DFT results

Bi$_{2}$Sb$_{2}$Se$_{3}$STe$_{2}$ (#6) by PBE+D3(BJ) → volume of the unit cell 283.9 Å³, number of formula units Z 1
CoNi (#166) by MEAM (force field) → unit cell volume (hexagonal axes) 131.8 Å³, number of formula units Z 6
alarsite (AlAsO$_{4}$) by DFT-r2SCAN → cell volume V 247.8 Å³, number of formula units Z 3, volume per atom 13.77 Å³
CdS (#186) by WC → unit cell volume 200.8 Å³, number of formula units Z 4, volume per atom 25.10 Å³
ScGaN2 (Pmc21) by DFT-PBEsol → unit cell volume 101.4 Å³, number of formula units Z 2
ZnTaNO2 (I4/mcm) by DFT-r2SCAN → volume of the unit cell 228.4 Å³, number of formula units Z 4
LaZn$_{2}$P$_{2}$ (#139) by MS-B86bl → volume of the unit cell 187.0 Å³, number of atoms in the cell 10
NaGaPH (#36) by PET-MAD-S 1.6+D3(BJ) (machine-learned potential) → cell volume V (16 atoms) 267.4 Å³, volume per atom 16.71 Å³
ScZn$_{2}$SbO$_{6}$ (#146) by MACE-MPA-0 (machine-learned potential) → cell volume V (hexagonal axes) 344.9 Å³, number of atoms in the cell 30
Re$_{2}$Be$_{2}$Si (#139) by DFT-r2SCAN → unit-cell volume (Z = 2) 119.2 Å³
Hf$_{2}$Al$_{3}$C$_{4}$ (#194) by PET-MAD-S 1.6 (machine-learned potential) → unit cell volume 211.3 Å³, number of formula units Z 2, volume per atom 11.74 Å³
double perovskite Ba$_{2}$ZnUO$_{6}$ by DFT-PBEsol → cell volume V (Z = 4) 581.5 Å³
BaNiF$_{6}$ (#166) by r2SCAN+U → unit cell volume (hexagonal axes) 323.3 Å³, number of atoms in the cell 24, volume per atom 13.47 Å³
Li2AgAsO4 (I-42m) by DFT-r2SCAN → unit cell volume (16 atoms) 186.1 Å³
layered hexagonal ScN by DFT-PBE → conventional cell volume 54.04 Å³, number of formula units Z 2
Zn$_{4}$Mg$_{2}$Se$_{4}$TeS (#8) by PET-MAD-S 1.6 (machine-learned potential) → conventional cell volume (Z = 2) 584.4 Å³, volume per atom 24.35 Å³
HfCoZn (#11) by DFT-r2SCAN → volume of the conventional unit cell (6 atoms) 88.53 Å³
Zn3SSeTe (P3m1) by DFT-PBE → cell volume V 145.9 Å³, number of formula units Z 1
Ba$_{2}$Cu$_{3}$ (#166) by DFT-r2SCAN → cell volume V (hexagonal axes) 430.6 Å³, number of formula units Z 3
LiP$_{3}$ (#31) by r2SCAN+rVV10 → unit-cell volume (Z = 6) 462.0 Å³
ScCo$_{2}$Zn$_{3}$ (#65) by DFT-r2SCAN → conventional cell volume (Z = 2) 173.5 Å³, volume per atom 14.46 Å³
YNi2P2 (I4/mmm) by DFT (LDA) → cell volume 133.2 Å³, number of atoms in the cell 10
HfZrGe$_{2}$O$_{8}$ (#6) by MACE-MPA-0 (machine-learned potential) → volume of the conventional unit cell 140.0 Å³, number of atoms in the cell 12
Ni$_{2}$Nb$_{2}$Si$_{3}$Ge (#99) by AM05 → unit cell volume 107.6 Å³, number of formula units Z 1